C$_{16}$H$_{12}$Cl$_{4}$N$_{2}$ in P2$_{1}$/c was studied in r²SCAN+rVV10, where its unit cell volume equals 773.2 Å³ and its number of formula units Z equals 2. Within LAK, NiSc in Pm$\bar{3}$m is found to have a unit cell volume (2 atoms) of 32.48 Å³. Within MACE-MPA-0 (machine-learned potential), SrGeO$_{2}$ in Pmmn (remark: doubtful: it relaxed to a cell whose proportions differ from the given one's by over 8%) is found to have a unit cell volume of 171.3 Å³ and a number of atoms in the cell of 8. Within r²SCAN+rVV10, BaSeS in C2 is found to have a unit cell volume of 373.9 Å³ and a number of formula units Z of 4. Zn$_{2}$MgSe$_{2}$Te in Cm was studied in PBEsol, where its unit cell volume (Z = 2) equals 305.8 Å³. RuNi2Pt2Pd in I-4m2 was studied in HSE06 (remark: doubtful: the cells may be in different spin or electronic states, so their differences needn't come from the stated change), where its unit cell volume (24 atoms) equals 333.4 Å³. IrB in P-6m2 was studied in LDA, where its unit cell volume (2 atoms) equals 20.95 Å³. C$_{16}$H$_{14}$Cl$_{3}$N$_{3}$O in P$\bar{1}$ was studied in r²SCAN+rVV10, where its unit cell volume equals 776.3 Å³ and its number of atoms in the cell equals 74. OsRuTiGe in F$\bar{4}$3m was studied in r2SCAN, where its unit cell volume equals 222.9 Å³ and its number of atoms in the cell equals 16. HfBi$_{2}$PbO$_{6}$ in R3 was studied in MACE-MPA-0 (machine-learned potential), where its unit cell volume (hexagonal axes) equals 489.5 Å³ and its number of atoms in the cell equals 30. Within r2SCAN, ZrScYO$_{5}$ in P1 is found to have a unit cell volume of 403.8 Å³, a number of formula units Z of 4 and a volume per atom of 12.62 Å³. RuNb$_{3}$ in Immm was studied in PET-OMat-S (machine-learned potential), where its unit cell volume (Z = 2) equals 137.0 Å³. Within PBEsol, CuNb$_{2}$C in P6$_{3}$/mmc is found to have a unit cell volume of 109.4 Å³ and a number of atoms in the cell of 8. Within r²SCAN+U, trivanadium pentoxide in Cc is found to have a unit cell volume of 329.6 Å³ and a number of atoms in the cell of 32. ordered Sc$_{0.75}$Ga$_{0.25}$N in Pm$\bar{3}$m was studied in PET-OMAD-S (machine-learned potential), where its unit cell volume equals 86.38 Å³, its number of atoms in the cell equals 8 and its volume per atom equals 10.80 Å³. Na3CuFe4O8 in P1 was studied in r2SCAN, where its unit cell volume (Z = 1) equals 205.1 Å³ and its volume per atom equals 12.82 Å³. Cu$_{2}$TiCaGe in I$\bar{4}$m2 was studied in PBEsol, where its unit cell volume equals 171.4 Å³ and its number of atoms in the cell equals 10. Within r²SCAN+rVV10, Ba2BiAlS5 in Pnma is found to have a unit cell volume (Z = 4) of 965.9 Å³ and a volume per atom of 26.83 Å³. Within r²SCAN+rVV10, TiPtSb in F-43m is found to have a unit cell volume (12 atoms) of 240.0 Å³ and a volume per atom of 20.00 Å³. PbSi2O5 in P21/c was studied in HSE06, where its unit cell volume equals 461.4 Å³, its number of atoms in the cell equals 32 and its volume per atom equals 14.42 Å³. Within r²SCAN+rVV10, Ni$_{4}$Sr$_{3}$As$_{4}$ in Immm is found to have a unit cell volume of 407.7 Å³, a number of atoms in the cell of 22 and a volume per atom of 18.53 Å³. Within HSE06, CsO3 in P21/c is found to have a unit cell volume of 348.8 Å³ and a number of atoms in the cell of 16. Within r²SCAN+U, MnCr2O4 in Fd-3m is found to have a unit cell volume (56 atoms) of 603.7 Å³. TiHf$_{2}$N in Immm was studied in r2SCAN, where its unit cell volume (8 atoms) equals 129.8 Å³. Li$_{5}$NAt$_{2}$ in Immm was studied in r2SCAN, where its unit cell volume equals 349.3 Å³ and its number of atoms in the cell equals 16. AgBC4N4 in P-43m was studied in PBEsol, where its unit cell volume equals 183.7 Å³ and its number of atoms in the cell equals 10. Within r2SCAN, Ca2In3 in Fdd2 is found to have a unit cell volume of 1133 Å³ and a number of formula units Z of 8. Fe$_{4}$MnEr in F$\bar{4}$3m was studied in PET-OMat-S (machine-learned potential), where its unit cell volume equals 332.4 Å³ and its number of formula units Z equals 4. WB$_{2}$Se$_{2}$S$_{2}$ in P3m1 was studied in rev-vdW-DF2, where its unit cell volume equals 116.8 Å³ and its number of atoms in the cell equals 7. Within r2SCAN, Ga$_{2}$NiSe$_{4}$ in P1 is found to have a unit cell volume of 332.6 Å³, a number of formula units Z of 2 and a volume per atom of 23.76 Å³. Within B3LYP, double perovskite WCoBa$_{2}$O$_{6}$ is found to have a unit cell volume (40 atoms) of 551.6 Å³. Within MACE-MPA-0 (machine-learned potential), Na$_{2}$CsAs in R$\bar{3}$m is found to have a unit cell volume (hexagonal axes, Z = 3) of 425.9 Å³.